DFT results

Calculations on Pt3In7 (space group Im-3m) with PBEsol+SOC yield an electron–phonon coupling constant λ of 0.25, a proportion of the total e-ph coupling strength λ carried by the three lowest-lying branches of 9 %, a superconducting critical temperature Tc of 0.00 K, a superconducting critical temperature Tc (anisotropic calculation) of 0.00 K, a γ (with electron-phonon mass enhancement) of 6.8 mJ/(K² mol of formula units) and a N(EF) for both spins of 0.23 per eV per atom.